Within DFT-r2SCAN, CoPt4 (No. 139) is found to have an absorptive part of the interband relative permittivity at 0.5 eV of 112, an absorptive part of the interband relative permittivity at 0.75 eV of 72, an absorptive part of the interband relative permittivity at 1 eV of 48, an absorptive part of the interband relative permittivity at 1.25 eV of 39, an absorptive part of the interband relative permittivity at 1.5 eV of 31 and an absorptive part of the interband relative permittivity at 2 eV of 23. TiMoRe (No. 63) was studied in DFT-r2SCAN, where its absorptive part of the interband relative permittivity at 0.5 eV equals 34, its absorptive part of the interband relative permittivity at 0.75 eV equals 27, its absorptive part of the interband relative permittivity at 1 eV equals 29, its absorptive part of the interband relative permittivity at 1.25 eV equals 30, its absorptive part of the interband relative permittivity at 1.5 eV equals 32 and its absorptive part of the interband relative permittivity at 2 eV equals 31. Y4Sb3Se (Cmmm) was studied in r2SCAN+rVV10, where its absorptive part of the interband relative permittivity at 3 eV equals 9.5 and its absorptive part of the interband relative permittivity at 5 eV equals 9.7. Within DFT-r2SCAN, Sc2NbRh5B2 (P4/mbm) is found to have an absorptive part of the interband relative permittivity at 3 eV of 21 and an absorptive part of the interband relative permittivity at 5 eV of 13. Within DFT-r2SCAN, Au (Fm-3m) is found to have an absorptive part of the interband relative permittivity at 0.5 eV of 0.00, an absorptive part of the interband relative permittivity at 0.75 eV of 0.00, an absorptive part of the interband relative permittivity at 1 eV of 0.00, an absorptive part of the interband relative permittivity at 1.25 eV of 0.00 and an absorptive part of the interband relative permittivity at 1.5 eV of 0.00. Within DFT-r2SCAN, Ti4Al2CN (No. 164) is found to have an absorptive part of the interband relative permittivity at 0.5 eV of 33, an absorptive part of the interband relative permittivity at 0.75 eV of 33, an absorptive part of the interband relative permittivity at 1 eV of 27, an absorptive part of the interband relative permittivity at 1.25 eV of 26, an absorptive part of the interband relative permittivity at 1.5 eV of 19 and an absorptive part of the interband relative permittivity at 2 eV of 16. HfPdZnAl (No. 216) was studied in DFT-r2SCAN, where its absorptive part of the interband relative permittivity at 0.5 eV equals 0.03, its absorptive part of the interband relative permittivity at 0.75 eV equals 1.0, its absorptive part of the interband relative permittivity at 1 eV equals 15, its absorptive part of the interband relative permittivity at 1.25 eV equals 20, its absorptive part of the interband relative permittivity at 1.5 eV equals 31 and its absorptive part of the interband relative permittivity at 2 eV equals 14. PdAgZn4 (No. 216) was studied in DFT-r2SCAN, where its absorptive part of the interband relative permittivity at 3 eV equals 11 and its absorptive part of the interband relative permittivity at 5 eV equals 6.4. Rh3VS4 (No. 215) was studied in DFT-r2SCAN, where its absorptive part of the interband relative permittivity at 3 eV equals 14 and its absorptive part of the interband relative permittivity at 5 eV equals 3.5. Sr5Ga5Si (No. 187) was studied in DFT-r2SCAN, where its absorptive part of the interband relative permittivity at 3 eV equals 11 and its absorptive part of the interband relative permittivity at 5 eV equals 5.4. Within DFT-r2SCAN, NaAlGe (No. 129) is found to have an absorptive part of the interband relative permittivity at 3 eV of 34 and an absorptive part of the interband relative permittivity at 5 eV of 11. Within DFT-r2SCAN, MnPd4Al3 (No. 166) is found to have an absorptive part of the interband relative permittivity at 3 eV of 6.4 and an absorptive part of the interband relative permittivity at 5 eV of 7.2.